DFT results

crystal; symmetry; method; result
SrCu11; I41/amd; DFT (r2SCAN); "unscreened free-electron (Drude) plasma energy 5.19 eV; minimum Drude plasma frequency over polarization directions 4.81 eV; lowest plasmon energy ħω_pl 7.49 eV; plasmonic figure of merit −ε′/ε″ at 633 nm 1.0; solar absorptance of an opaque sample 25 %; light transmittance τ_v of a 10 nm layer 36 %"
CsHoCoSe3; Cmcm; r²SCAN+rVV10; "rms displacement of Cs along the a axis at 298 K 0.130 Å; u_rms(Cs) along b at 298 K 0.128 Å; root mean square atomic displacement (Cs, ∥ c, 298 K) 0.179 Å; rms displacement of Ho along the a axis at 298 K 0.088 Å; u_rms(Ho) along b at 298 K 0.121 Å; root mean square atomic displacement (Ho, ∥ c, 298 K) 0.092 Å"